Computed values

Formula	Symmetry	Case	Theory	Remark	Mean of the two principal surface stresses (tension positive) [N/m]
(100)-oriented Al$_{4}$NiY surface	Cmcm, #63	top layer Al4NiY, then Al4NiY	r²SCAN	-	2.0
PbLa3I3	I4132	(211) surface, ending in I (out of PbLa3I3) over half a plane of La4I4, PbLa3I2 (out of PbLa3I3) and Pb2La2I2	r2SCAN+rVV10	-	0.1
Tl3SbS4	P-1	(1-10) surface, ending in Tl over Tl and S	r2SCAN+rVV10	-	0.1
(010)-oriented GaO surface	Imm2, #44	top layer a half-occupied layer of O, then Ga	r²SCAN	-	1.0
(001)-oriented ZnPtSr surface	Pnma, #62	top layer Zn, then Pt	r²SCAN	-	0.7
K2PtBr4	P4/mmm	(100) surface, ending in half a plane of K over 2 Br	r2SCAN+rVV10	-	-0.2
(010)-oriented RhLa surface	Cmcm, #63	top layer La, then Rh	r²SCAN	-	2.1
(110)-oriented Ba$_{3}$Sb$_{2}$O surface	Pbam, #55	top layer Ba, then O	r2SCAN+rVV10	-	0.6
(121)-oriented Au$_{2}$SrO$_{4}$ surface	I4$_{1}$/a, #88	top layer a half-occupied layer of Au, then O	r²SCAN	-	0.8
(001)-oriented W$_{3}$U$_{2}$Si$_{4}$ surface	P2$_{1}$/c, #14	top layer a half-occupied layer of W, then U	r²SCAN	-	2.5
(100)-oriented cubic inverse perovskite Ca$_{3}$SiO surface	-	top layer a half-occupied layer of Ca$_{2}$O, then CaSi	r²SCAN	The ionisation energy lies outside the usual range, so it may be wrong	0.7
(010)-oriented Ni$_{2}$Ag$_{2}$AsO$_{6}$ surface	C2/m, #12	top layer AgNiO$_{2}$, then AsO$_{2}$	r²SCAN	-	-0.8
(11-1)-oriented C$_{14}$H$_{26}$Cu$_{2}$N$_{4}$O$_{10}$ surface	P-1, #2	top layer H (out of HO), then O (out of HO) and H$_{2}$O	r2SCAN+rVV10	-	0.3
(101)-oriented LuBa$_{2}$O$_{4}$ surface	I4/mmm, #139	top layer a half-occupied layer of O, then Ba	r²SCAN	-	-0.3
ZnAlON	Pmc21	(010) surface, ending in O over Al	r²SCAN	-	-1.9
Ta5NbC6	C2/m	(10-1) surface, ending in Ta5NbC6 over Ta5NbC6	r²SCAN	-	4.7